At the PBEsol+DMFT level, Ti6PdPt (space group #200) shows a Sommerfeld constant of 35.104 mJ/(mol K²).
According to DFT (r2SCAN), BaPdPtGe2 (space group #119) has a hull distance of 42 meV/atom, a cohesive energy Ec of 4.66 eV atom⁻¹, a N(EF) of 0.53 per eV per atom, a band value of the electronic specific heat coefficient of 6.20 mJ/(mol K²), a density of 8.67 g cm⁻³ and an E_form (SOC) of -0.730 eV atom⁻¹.
At the DFT (r2SCAN) level, MnAu2Zn6 (space group #12) shows a hull distance of 52 meV/atom, a cohesive energy Ec of 2.23 eV atom⁻¹, a N(EF) of 0.30 per eV per atom, a band value of the electronic specific heat coefficient of 6.39 mJ/(mol K²), a density of 10.38 g cm⁻³ and an E_form (SOC) of -0.145 eV atom⁻¹.
According to PBEsol+DMFT, MoCo2B4 (space group #71) has a Sommerfeld constant of 5.166 mJ/(mol K²).
At the DFT (r2SCAN) level, CaBi2IrO8 (space group #65) shows a hull distance of 82 meV/atom, a cohesive energy Ec of 4.34 eV atom⁻¹, a N(EF) of 0.11 per eV per atom, a band value of the electronic specific heat coefficient of 3.2 mJ/(mol K²), a density of 7.88 g cm⁻³ and an E_form (SOC) of -1.226 eV atom⁻¹.
At the DFT (r2SCAN) level, La2Pd6Ge3 (space group P-62m) shows a hull distance of 46 meV/atom, a cohesive energy Ec of 4.80 eV atom⁻¹, a N(EF) of 0.61 per eV per atom, a band value of the electronic specific heat coefficient of 15.8 mJ/(mol K²) and a density of 8.83 g cm⁻³.
According to PBEsol+DMFT, Hf2MnOs3 (space group #166) has a Sommerfeld constant of 34.176 mJ/(mol K²).
According to PET-OMAD-S (machine-learned potential), CsCl-type ScAl has a linear CTE α_avg (300 K) of 13.54 ×10⁻⁶ K⁻¹, a Grüneisen γ(300 K) of 1.508, an isobaric heat capacity at 300 K of 45.90 J/(mol K) and a 298.15 K entropy of 52.90 J/(mol K).
At the DFT (r2SCAN) level, Ti2VSn (space group #40) shows a hull distance of 66 meV/atom, a cohesive energy Ec of 4.59 eV atom⁻¹, a N(EF) of 0.74 per eV per atom, a band value of the electronic specific heat coefficient of 7.04 mJ/(mol K²), a density of 6.35 g cm⁻³ and an E_form (SOC) of -0.266 eV atom⁻¹.
At the DFT (r2SCAN) level, SrLa2Zn3 (space group #123) shows a hull distance of 27 meV/atom, a cohesive energy Ec of 2.63 eV atom⁻¹, a N(EF) of 0.72 per eV per atom, a band value of the electronic specific heat coefficient of 10.20 mJ/(mol K²) and a density of 5.68 g cm⁻³.
According to r²SCAN+U, VMoF6 (space group #148) has a molar heat capacity at constant volume at 50 K of 27.2 J/(mol K), a molar heat capacity at constant volume at 100 K of 75.2 J/(mol K), a molar heat capacity at constant volume at 200 K of 136.0 J/(mol K), a molar heat capacity at constant volume at 298 K of 164.0 J/(mol K), a molar heat capacity at constant volume at 600 K of 188.8 J/(mol K) and a molar heat capacity at constant volume at 1000 K of 196.0 J/(mol K).
At the DFT (r2SCAN) level, BaSrAg2Te2F2 (space group #99) shows a vibrational entropy at 50 K of 64.8 J/(mol K), a vibrational entropy at 100 K of 152.0 J/(mol K), a vibrational entropy at 200 K of 270.4 J/(mol K), a vibrational entropy at 298 K of 345.6 J/(mol K), a vibrational entropy at 600 K of 482.4 J/(mol K) and a vibrational entropy at 1000 K of 584.0 J/(mol K).